Computed values

Crystal, Space group, Theory, Density-of-states mass of the electrons in HSE06 [mₑ]
Ca2SiO4, "Pbam, orthorhombic", "HSE06 with spin-orbit coupling where it matters, at 300 K", 0.53
tolovkite (IrSbS), P213, "HSE06 with spin-orbit coupling where it matters, at 300 K", 3.89
BaY2MgO5, "Immm, orthorhombic", "HSE06 with spin-orbit coupling where it matters, at 300 K", 0.74